First-principles data

Sr₆YMnB₆O₁₈ (No. 2) by r2SCAN+U -> S_vib(50 K) 38 J/(mol K), S_vib(100 K) 160 J/(mol K), S_vib(200 K) 403 J/(mol K), S_vib(298 K) 602 J/(mol K), S_vib(600 K) 1037 J/(mol K), S_vib(1000 K) 1405 J/(mol K)
V₂FeAg₂KO₈ (No. 147) by r2SCAN+U -> S_vib(50 K) 43 J/(mol K), S_vib(100 K) 120 J/(mol K), S_vib(200 K) 255 J/(mol K), S_vib(298 K) 357 J/(mol K), S_vib(600 K) 568 J/(mol K), S_vib(1000 K) 738 J/(mol K)
Cu2(CH4N2S)(CN)2 (P21) by r2SCAN -> S_vib(50 K) 34 J/(mol K), S_vib(100 K) 87 J/(mol K), S_vib(200 K) 181 J/(mol K), S_vib(298 K) 256 J/(mol K), S_vib(600 K) 420 J/(mol K), S_vib(1000 K) 561 J/(mol K)
CrCaP₂O₇ (No. 2) by r2SCAN+U -> S_vib(50 K) 11 J/(mol K), S_vib(100 K) 45 J/(mol K), S_vib(200 K) 120 J/(mol K), S_vib(298 K) 184 J/(mol K), S_vib(600 K) 331 J/(mol K), S_vib(1000 K) 459 J/(mol K)